CaMgZn2Cd (space group I-4m2) / PBEsol / unit cell volume 212.3 Å³ / number of formula units Z 2 / volume per atom 21.23 Å³
Ac2Co3O9 (space group I23) / r2SCAN / conventional cell volume (Z = 4) 704.5 Å³ / volume per atom 12.58 Å³
Pb2SeTe (space group R3m) / PBEsol / unit-cell volume (hexagonal axes) 956.8 Å³ / number of formula units Z 6 / volume per atom 39.87 Å³
La2Zr2O7 (space group Fd-3m) / r2SCAN / cell volume V (88 atoms) 1265 Å³ / volume per atom 14.37 Å³
BaHgBiF (space group P4/nmm) / r2SCAN / conventional cell volume 215.2 Å³ / number of atoms in the cell 8
BiBeCl5 (space group C2/c) / r2SCAN+rVV10 / unit cell volume 1422 Å³ / number of formula units Z 8 / volume per atom 25.39 Å³
Ta2CrFe (space group Pm-3m) / MACE-MPA-0 (machine-learned potential) / cell volume V 232.8 Å³ / number of atoms in the cell 16
Ca7TaSi2N9 (space group P2_1/m) / r2SCAN / unit cell volume (Z = 2) 532.8 Å³ / volume per atom 14.02 Å³
La3Ni2C2 (space group I-4m2) / r2SCAN / unit cell volume 300.6 Å³ / number of formula units Z 2
Ni5SiSe2 (space group I4/mmm) / r2SCAN+rVV10 / conventional cell volume 223.2 Å³ / number of formula units Z 2 / volume per atom 13.95 Å³
Ni3Al6Si (space group R-3m) / r2SCAN / conventional cell volume (hexagonal axes) 843.0 Å³ / number of atoms in the cell 60
zircon-type ZrSiO4 / vdW-DF-C09 / cell volume V (24 atoms) 262.9 Å³ / volume per atom 10.96 Å³